Simulation summary

Re2W2SeTe7 (space group #156) | rVV10 | conventional cell volume 314.3 Å³ | number of formula units Z 1
In5NaS8 (space group #216) | PET-MAD-S 1.6 (machine-learned potential) | conventional cell volume (56 atoms) 1316 Å³ | volume per atom 23.51 Å³
Sc2O2S (space group #164) | N12 | conventional cell volume 65.31 Å³ | number of formula units Z 1
Ga2AgPt (space group #26) | SevenNet-l3i5 (machine-learned potential) | conventional cell volume (8 atoms) 142.2 Å³ | volume per atom 17.77 Å³